Computed values

Calculations on the (10-1) facet of La6N5 in C2/m, monoclinic with r²SCAN yield an E_vac − EF of 2.14 eV.